Computed values

Calculations on LiPmTe2 (space group R-3m) with r2SCAN+rVV10 yield a CBM effective mass of 0.38 m_e.
With r2SCAN, we obtain for Ag6PNbS8 (space group P-4m2) a CBM effective mass of 1.42 m_e.
Calculations on BaCaTi2O6 (space group Amm2) (-1.5% biaxial strain in the (010) plane) with r2SCAN yield a CBM effective mass of 0.68 m_e.
Calculations on Hg-1223 (Ba2Ca2Cu3HgO8) with r2SCAN yield a CBM effective mass of 0.88 m_e.
Calculations on KBiCl6 (space group P1) with r2SCAN+rVV10 yield a CBM effective mass of 6.40 m_e.
Calculations on Tl2MoBr4Cl2 (space group C2/m) with r2SCAN+U+rVV10 yield a CBM effective mass of 1.40 m_e.
Calculations on Ba3HfTi2O9 (space group P-3m1) with r2SCAN yield a CBM effective mass of 0.70 m_e.
With r2SCAN+rVV10, we obtain for RbBi (space group P21/c) a CBM effective mass of 0.76 m_e.
With r2SCAN, we obtain for KB3N2H12 (space group Cmcm) a CBM effective mass of 0.80 m_e.
With r2SCAN+rVV10, we obtain for C12H16Cl4N2Pd (space group C2/m) a CBM effective mass of 7.60 m_e.
Calculations on C16H13F6N5O (space group P1) with r2SCAN+rVV10 yield a CBM effective mass of 2.80 m_e.
With r2SCAN, we obtain for Rb2InBiCl6 (space group R3) (using the K2InBiCl6 cell parameters) a CBM effective mass of 0.51 m_e.
Calculations on Sr2BiTaO6 (space group Fm-3m) with PBEsol yield a CBM effective mass of 0.57 m_e.
Calculations on Hf4SnS9Se (space group P3m1) (at p = 2 GPa) with rev-vdW-DF2 yield a CBM effective mass of 0.51 m_e.
With r2SCAN, we obtain for BaMg2P2O8 (space group R-3) a CBM effective mass of 0.44 m_e.
Calculations on KAsS2 (space group P-3m1) with PBEsol yield a CBM effective mass of 0.21 m_e.
With r2SCAN+rVV10, we obtain for Rb2SeCl6 (space group Fm-3m) a CBM effective mass of 0.55 m_e.
With r2SCAN+rVV10, we obtain for K3Ce2ScSe6 (space group C2/m) a CBM effective mass of 1.10 m_e.
Calculations on InGa7Se5S3 (space group P3m1) (at 4.5 GPa) with r2SCAN+D3(BJ) yield a CBM effective mass of 0.52 m_e.
Calculations on InGa2Al2Sb5 (space group I-4m2) with r2SCAN+D3(BJ)-ATM+SOC yield a CBM effective mass of 0.06 m_e.
With r2SCAN, we obtain for RuSeS (space group Fdd2) a CBM effective mass of 0.60 m_e.
With r2SCAN+rVV10, we obtain for Bi4VTe7 (space group P-3m1) a CBM effective mass of 0.31 m_e.
With r2SCAN+U, we obtain for K2CeYO4 (space group P2/m) a CBM effective mass of 0.80 m_e.
Calculations on Sr2MgO2ClBr (space group I4mm) with HSE06 yield a CBM effective mass of 0.33 m_e.